{"formula": "TlAg3ZrTe4", "sg": "#215", "xc": "r²SCAN+rVV10 shifted to the HSE06 gap", "n∞": 2.74, "high-frequency relative permittivity": 7.49, "refractive index n (λ = 589 nm)": 3.13, "photon energy at which the direct absorption coefficient reaches 1 μm⁻¹ [eV]": 2.61, "theoretical E_onset − Eg [eV]": 0.38, "photon energy at which the direct absorption coefficient reaches 10 μm⁻¹ [eV]": 2.93}
{"formula": "C13H18N2O2S", "sg": "#2", "xc": "r²SCAN+rVV10 shifted to the HSE06 gap", "n∞": 1.72, "high-frequency relative permittivity": 2.96, "refractive index n (λ = 589 nm)": 1.75, "optical birefringence (λ → ∞)": 0.088, "birefringence (λ = 589 nm)": 0.102, "Abbe number": 30}
{"formula": "Zn2(PO4)F", "sg": "#15", "xc": "r²SCAN shifted to the HSE06 gap", "n∞": 1.67, "high-frequency relative permittivity": 2.80, "refractive index n (λ = 589 nm)": 1.69, "optical birefringence (λ → ∞)": 0.014, "birefringence (λ = 589 nm)": 0.015, "Abbe number": 73}
{"formula": "Na2(NH3)H2", "sg": "#8", "xc": "r²SCAN+rVV10 shifted to the HSE06 gap", "n∞": 1.56, "high-frequency relative permittivity": 2.43, "refractive index n (λ = 589 nm)": 1.60, "optical birefringence (λ → ∞)": 0.060, "birefringence (λ = 589 nm)": 0.067, "Abbe number": 22}